At the r2SCAN+U level, thallium silver neptunium oxide (Tl4AgNp3O12) (space group Im-3m, cubic) shows a calculated band gap with SOC of 0.00 eV.

At the r²SCAN level, Sc5Au (space group C2/m) shows a calculated band gap with SOC of 0.00 eV.

At the HSE06 level, ordered Ba0.5Sr0.5Nb2O6 (space group P4/mmm, tetragonal) shows a calculated band gap with SOC of 2.72 eV. Experimentally, Ba0.5Sr0.5Nb2O6 (alloy, P4bm) has a band gap of 3.4 eV (indirect, with tail to 2.6 eV, photoelectrolysis quantum efficiency).

According to r2SCANh, lutetium silver bismuth oxide (Lu15AgBi16O48) (space group P1, triclinic) has a calculated band gap with SOC of 2.61 eV, a density of 9.31 g/cm3 and a formation energy ΔEcp relative to the most competing phases of 49 meV per atom.

At the r²SCAN level, lanthanum palladium gold carbide (La6PdAu2C) (space group P21/c, monoclinic) shows a calculated band gap with SOC of 0.00 eV.

At the HSE06 level, gold arsenide (AuAs2) (space group C2/c, monoclinic) shows a calculated band gap with SOC of 0.00 eV.

At the HSE06 level, ordered YTe0.25Se0.25S0.5 (space group P2/m, monoclinic) shows a calculated band gap with SOC of 0.00 eV.

According to r²SCAN, HfZrTi (space group P-6m2) has a calculated band gap with SOC of 0.00 eV.

According to r²SCAN, Sc4SiSb (space group P21/m, monoclinic) has a calculated band gap with SOC of 0.00 eV.

At the r²SCAN level, the Ta-Mn-Pt compound TaMn2Pt8 (space group C2/m, monoclinic) shows a calculated band gap with SOC of 0.00 eV.

At the r2SCAN+rVV10 level, Pb6S5 (space group C2/m) shows a calculated band gap with SOC of 0.00 eV.

According to HSE06, Y8GeTe4Se3 (space group R-3m, rhombohedral) has a calculated band gap with SOC of 0.00 eV.

At the HSE06 level, Ba3ZnTe2O9 (space group P-3m1) shows a calculated band gap with SOC of 0.00 eV.

According to r²SCAN, the Cr-Ir-Be compound CrIrBe4 (space group F-43m, cubic) has a calculated band gap with SOC of 0.00 eV.

According to r²SCAN, the Cu-Au-Sn compound Cu5Au7Sn (space group Imm2, orthorhombic) has a calculated band gap with SOC of 0.00 eV.

According to r²SCAN, SnSbF6 (space group Fm-3m, cubic) has a calculated band gap with SOC of 0.00 eV.

According to HSE06, magnesium manganese tin oxide (Mg30MnSnO32) (space group P4/mmm, tetragonal) has a calculated band gap with SOC of 2.68 eV.

According to HSEsol, SnBa7As16S32 (space group P1, triclinic) has a calculated band gap with SOC of 2.47 eV, a density of 3.75 g/cm3 and a formation energy ΔEcp relative to the most competing phases of 63 meV per atom.

At the r²SCAN level, the Ca-Pd-Au compound Ca3Pd2Au2 (space group C2/m, monoclinic) shows a calculated band gap with SOC of 0.00 eV.

According to r²SCAN, the Pd-Au compound PdAu (space group P2/m, monoclinic) has a calculated band gap with SOC of 0.00 eV.

At the r²SCAN level, the Y-Mg-Pt compound YMgPt (space group P-62m, hexagonal) shows a calculated band gap with SOC of 0.00 eV.

According to HSE06, a randomly substituted solid solution of ZnSn0.875Si0.125P2 (space group I-42d, tetragonal) has a calculated band gap with SOC of 1.83 eV.

At the r2SCAN+rVV10 level, SbTeSe (space group C2/m, monoclinic) shows a calculated band gap with SOC of 0.00 eV.

At the r²SCAN level, La2Au3Zn4In (space group P-4m2) shows a calculated band gap with SOC of 0.00 eV.